DFT results

According to AM05, monoclinic intermetallic TiTaAl$_{2}$ (space group P2/m, monoclinic) (remark: doubtful: it includes the strain energy of another functional's geometry) has an energy of formation of -0.12 eV/atom.

According to DFT (r2SCAN), Pd6Zn5Sb (space group Cmmm) has a width of hyperbolic range of 0.00 eV and a mean interband ε2 from 800 to 2500 nm of 41.

At the vdW-DF2 level, cubic intermetallic YPdAg$_{4}$ (space group F$\bar{4}$3m, cubic) shows a volume of 21.2 Å³/atom.

According to r2SCAN+U, monoclinic silver nickel fluoride Ag$_{2}$Ni$_{3}$F$_{8}$ (space group C2/m, monoclinic) has a rms displacement at 298 K (F, a) of 0.123 Å, a rms displacement at 298 K (F, b) of 0.116 Å and a rms displacement at 298 K (F, c) of 0.119 Å.

According to DFT (r2SCAN), Zr2RhPd5 (space group Pbam) has a resistivity times mean free path along worst axis of 22.1 ×10⁻¹⁶ Ω m².

At the r2SCAN+rVV10 level, monoclinic NaCl·2H$_{2}$O (space group P2$_{1}$/c, monoclinic) shows a nearest neighbours (O–H) of 0.97 Å, a nearest neighbours (H–Cl) of 2.18 Å and a nearest neighbours (Na–O) of 2.35 Å.

At the DFT (r2SCAN) level, TaIr2In (space group Fm-3m) shows a density of states within about 0.2 eV of the Fermi level of 1.122 states/eV per atom and a mean Fermi velocity of 2.701 10⁵ m/s.

According to DFT (r2SCAN), rhombohedral scandium gallium aluminum oxide ScGa$_{2}$AlO$_{6}$ (space group R$\bar{3}$, rhombohedral) has a lowest optical phonon at the zone centre (negative if imaginary) of 140.3 cm⁻¹.

According to DFT (PBEsol), trigonal AlGa$_{2}$N$_{2}$As (space group P3m1, trigonal) (at 2 GPa) has a computed band gap of 0.00 eV.

At the r2SCAN+rVV10 level, a-Ge–Te–Se (39 at.% Ge, 32 at.% Te and 29 at.% Se) (remark: a learned potential made the glass; this method failed its lab check; its conductivities tend to be low) shows a Allen-Feldman thermal conductivity at 300 K of 0.144 W/(m K) and a thermal diffusivity at 300 K of 0.113 mm²/s.

According to DFT (r2SCAN), rhombohedral intermetallic La$_{4}$Ir$_{3}$ (space group R$\bar{3}$m, rhombohedral) has an absorption of a small sphere in water (400 to 700 nm) of 13 μm²/μm³ and an absorption of a small sphere in water (700 to 1350 nm) of 5.1 μm²/μm³.

At the r2SCAN+D3(BJ)-ATM level, a neutral vacancy on the Al sublattice (VAl) (site 1 of 3) in tetragonal indium aluminum arsenide InAl$_{3}$As$_{4}$ (space group P$\bar{4}$m2, tetragonal) (32-atom cell, from the pure elements) (remark: doubtful: it includes the strain energy of another functional's geometry) shows a defect formation energy of 4.44 eV.

According to DFT (r2SCAN), rhombohedral WTeO$_{6}$ (space group R$\bar{3}$, rhombohedral) (at 600 K) has a frequency below which heat is carried in 100 nm grains (50%) of 105 cm-1 and a frequency below which heat is carried in 100 nm grains (90%) of 207 cm-1.

At the DFT (r2SCAN) level, rhombohedral intermetallic Eu$_{3}$Pt$_{2}$ (space group R$\bar{3}$, rhombohedral) shows a plasma frequency of 1.79 eV, a rms Fermi velocity of 2.38 ×10⁵ m/s, a resistivity times mean free path of 43.1 ×10⁻¹⁶ Ω m², a lowest plasma frequency of 1.70 eV, a highest plasma frequency of 1.95 eV and a resistivity times mean free path along best axis of 37.9 ×10⁻¹⁶ Ω m².

According to PBE0, triclinic Cd$_{4}$SiGe$_{3}$P$_{4}$As$_{4}$ (space group P1, triclinic) has a computed band gap of 1.97 eV.

According to r2SCAN+U, LiMnFeF6 (space group P321) has a shear modulus of 39.3 GPa, a Young's modulus of 102 GPa, a Poisson ratio of 0.30, a density of 3.82 g/cm³, a hydrostatic bulk modulus of 83.3 GPa and a universal anisotropy index of 0.40.

According to WC, hexagonal intermetallic AuIn (space group P6$_{3}$/mmc, hexagonal) (remark: without LO-TO splitting) has a top optical phonon of 163 cm-1.

At the DFT (r2SCAN) level, monoclinic intermetallic VMoRh$_{3}$ (space group C2/c, monoclinic) shows an electrons per atom (filled shells, V 3d) of 3.7, a band centre from the Fermi level (filled shells, V 3d) of -2.01 eV, an electrons per atom (filled shells, Mo 4d) of 5.1, a band centre from the Fermi level (filled shells, Mo 4d) of -2.86 eV, an electrons per atom (filled shells, Rh 4d) of 8.2 and a band centre from the Fermi level (filled shells, Rh 4d) of -3.11 eV.

According to HLE16, rhombohedral SnGe$_{4}$SSe$_{4}$ (11$\bar{2}$0) (space group R3m, rhombohedral) (5.9 Å film) has a surface electron affinity of 4.88 eV.

According to DFT (r2SCAN), hexagonal titanium copper aluminum nitride Ti$_{4}$CuAlN$_{2}$ (space group P$\bar{6}$m2, hexagonal) has a states at the Fermi level of 0.53 per eV per atom.

According to DFT (r2SCAN), orthorhombic Y$_{2}$SiAs (space group Cmcm, orthorhombic) has a states at the Fermi level per eV per atom of its element (Y 4d) of 0.42, a states at the Fermi level per eV per atom of its element (Si 3p) of 0.18, a states at the Fermi level per eV per atom of its element (As 4s) of 0.001 and a states at the Fermi level per eV per atom of its element (As 4p) of 0.049.

At the r2SCAN+rVV10 and r2SCAN level, orthorhombic strontium indium phosphide Sr$_{3}$In$_{2}$P$_{4}$ (space group Pnnm, orthorhombic) shows an electron Frohlich coupling of 0.493, an electron polaron binding of 15 meV, an electron polaron mass of 0.19 m_e, a hole Frohlich coupling of 0.841, a hole polaron binding of 26 meV and a hole polaron mass of 0.44 m_e.

At the r2SCAN+rVV10 with HSE06 band edges level, F-43m BP(110) on F-43m SiC(110) (remark: this method missed its lab check) shows a conduction offset (film less substrate) of 1.29 eV.

According to hybrid DFT (HSE06), monoclinic C$_{6}$H$_{12}$ClCuNO$_{5}$ (space group Cc, monoclinic) has a computed band gap of 3.75 eV.